Simulation summary

With r2SCAN+rVV10, we obtain for melt-quenched amorphous S<sub>0.73</sub>Ge<sub>0.17</sub>Ag<sub>0.1</sub> (remark: a learned potential made the glass; its conductivities tend to be high) a Cahill-Pohl minimum thermal conductivity at 300 K of 0.40 W/(m K), a Cahill-Pohl minimum thermal conductivity at high temperature of 0.41 W/(m K), a longitudinal speed of sound of 3.00 km/s and a transverse speed of sound of 1.61 km/s.

Calculations on amorphous Ge25Ga12Se63 with r2SCAN+rVV10 (remark: a learned potential made the glass; its conductivities tend to be high) yield a Cahill-Pohl minimum thermal conductivity at 300 K of 0.32 W/(m K), a Cahill-Pohl minimum thermal conductivity at high temperature of 0.32 W/(m K), a longitudinal speed of sound of 2.57 km/s and a transverse speed of sound of 1.42 km/s.

Calculations on melt-quenched amorphous Zr<sub>0.54</sub>Hf<sub>0.27</sub>Al<sub>0.19</sub>O<sub>1.91</sub> with r2SCAN+rVV10 (remark: a learned potential made the glass) yield a Cahill-Pohl minimum thermal conductivity at 300 K of 1.0 W/(m K), a Cahill-Pohl minimum thermal conductivity at high temperature of 1.2 W/(m K), a longitudinal speed of sound of 5.58 km/s and a transverse speed of sound of 2.93 km/s.

Calculations on melt-quenched amorphous Al-N (50 at.% N, balance Al) with r2SCAN+rVV10 (remark: a learned potential made the glass) yield a Cahill-Pohl minimum thermal conductivity at 300 K of 1.6 W/(m K), a Cahill-Pohl minimum thermal conductivity at high temperature of 2.4 W/(m K), a longitudinal speed of sound of 9.86 km/s and a transverse speed of sound of 5.71 km/s.

Calculations on amorphous C76H13Si11 at 2.675 g/cm³ with r2SCAN+rVV10 (remark: a learned potential made the glass) yield a Cahill-Pohl minimum thermal conductivity at 300 K of 1.9 W/(m K), a Cahill-Pohl minimum thermal conductivity at high temperature of 3.7 W/(m K), a longitudinal speed of sound of 12.1 km/s and a transverse speed of sound of 6.97 km/s.

With r2SCAN+rVV10, we obtain for melt-quenched amorphous S<sub>0.44</sub>Si<sub>0.24</sub>Ge<sub>0.16</sub>Se<sub>0.16</sub> (remark: a learned potential made the glass; its conductivities tend to be high) a Cahill-Pohl minimum thermal conductivity at 300 K of 0.34 W/(m K), a Cahill-Pohl minimum thermal conductivity at high temperature of 0.35 W/(m K), a longitudinal speed of sound of 2.79 km/s and a transverse speed of sound of 1.45 km/s.

With r2SCAN+rVV10, we obtain for melt-quenched amorphous Ge<sub>0.43</sub>Se<sub>0.4</sub>S<sub>0.17</sub> (remark: a learned potential made the glass; its conductivities tend to be high) a Cahill-Pohl minimum thermal conductivity at 300 K of 0.35 W/(m K), a Cahill-Pohl minimum thermal conductivity at high temperature of 0.36 W/(m K), a longitudinal speed of sound of 2.75 km/s and a transverse speed of sound of 1.53 km/s.

Calculations on amorphous Hf92Si8 oxynitride with 16% N with r2SCAN+rVV10 (remark: a learned potential made the glass) yield a Cahill-Pohl minimum thermal conductivity at 300 K of 0.94 W/(m K), a Cahill-Pohl minimum thermal conductivity at high temperature of 1.1 W/(m K), a longitudinal speed of sound of 4.98 km/s and a transverse speed of sound of 2.55 km/s.

With r2SCAN+rVV10, we obtain for melt-quenched amorphous La<sub>0.51</sub>Al<sub>0.34</sub>Zr<sub>0.15</sub>O<sub>1.57</sub> (remark: a learned potential made the glass) a Cahill-Pohl minimum thermal conductivity at 300 K of 0.89 W/(m K), a Cahill-Pohl minimum thermal conductivity at high temperature of 0.99 W/(m K), a longitudinal speed of sound of 5.22 km/s and a transverse speed of sound of 2.65 km/s.

With r2SCAN+rVV10, we obtain for amorphous Sn40Zn29Al18Ga13 oxide (remark: a learned potential made the glass) a Cahill-Pohl minimum thermal conductivity at 300 K of 1.0 W/(m K), a Cahill-Pohl minimum thermal conductivity at high temperature of 1.2 W/(m K), a longitudinal speed of sound of 5.56 km/s and a transverse speed of sound of 2.86 km/s.

Calculations on melt-quenched amorphous Si<sub>0.71</sub>K<sub>0.29</sub>O<sub>1.57</sub> with r2SCAN+rVV10 (remark: a learned potential made the glass) yield a Cahill-Pohl minimum thermal conductivity at 300 K of 0.79 W/(m K), a Cahill-Pohl minimum thermal conductivity at high temperature of 0.86 W/(m K), a longitudinal speed of sound of 4.51 km/s and a transverse speed of sound of 2.69 km/s.

With r2SCAN+rVV10, we obtain for melt-quenched amorphous La<sub>0.4</sub>Sr<sub>0.36</sub>Zr<sub>0.24</sub>O<sub>1.44</sub> (remark: a learned potential made the glass) a Cahill-Pohl minimum thermal conductivity at 300 K of 0.74 W/(m K), a Cahill-Pohl minimum thermal conductivity at high temperature of 0.80 W/(m K), a longitudinal speed of sound of 4.64 km/s and a transverse speed of sound of 2.35 km/s.

Calculations on melt-quenched amorphous Si<sub>0.91</sub>Ti<sub>0.09</sub>O<sub>x</sub> with r2SCAN+rVV10 (remark: a learned potential made the glass) yield a Cahill-Pohl minimum thermal conductivity at 300 K of 1.0 W/(m K), a Cahill-Pohl minimum thermal conductivity at high temperature of 1.1 W/(m K), a longitudinal speed of sound of 5.51 km/s and a transverse speed of sound of 3.34 km/s.

Calculations on melt-quenched amorphous Si<sub>9</sub>H (2.199 g/cc) with r2SCAN+rVV10 (remark: a learned potential made the glass) yield a Cahill-Pohl minimum thermal conductivity at 300 K of 1.0 W/(m K), a Cahill-Pohl minimum thermal conductivity at high temperature of 1.2 W/(m K), a longitudinal speed of sound of 7.33 km/s and a transverse speed of sound of 4.28 km/s.

Calculations on melt-quenched amorphous Te<sub>0.46</sub>Ge<sub>0.36</sub>As<sub>0.18</sub> with r2SCAN+rVV10 (remark: a learned potential made the glass; its conductivities tend to be high) yield a Cahill-Pohl minimum thermal conductivity at 300 K of 0.29 W/(m K), a Cahill-Pohl minimum thermal conductivity at high temperature of 0.30 W/(m K), a longitudinal speed of sound of 2.52 km/s and a transverse speed of sound of 1.38 km/s.

With r2SCAN+rVV10, we obtain for melt-quenched amorphous Si<sub>0.68</sub>B<sub>0.17</sub>La<sub>0.15</sub>O<sub>1.84</sub> (remark: a learned potential made the glass) a Cahill-Pohl minimum thermal conductivity at 300 K of 0.86 W/(m K), a Cahill-Pohl minimum thermal conductivity at high temperature of 0.94 W/(m K), a longitudinal speed of sound of 4.51 km/s and a transverse speed of sound of 2.75 km/s.